Calculated properties

K₃NpO₄(OH)₂·2H₂O in P2₁/c, #14 by r2SCAN meta-GGA → vibrational entropy (50 K) 38 J/(mol K), vibrational entropy (100 K) 113 J/(mol K), vibrational entropy (200 K) 250 J/(mol K), vibrational entropy (298 K) 353 J/(mol K), vibrational entropy (600 K) 578 J/(mol K), vibrational entropy (1000 K) 767 J/(mol K)
AgCoRhF₆ in P312, #149 by r2SCAN+U → vibrational entropy (50 K) 27.9 J/(mol K), vibrational entropy (100 K) 77.4 J/(mol K), vibrational entropy (200 K) 167.4 J/(mol K), vibrational entropy (298 K) 238.5 J/(mol K), vibrational entropy (600 K) 381.6 J/(mol K), vibrational entropy (1000 K) 493.2 J/(mol K)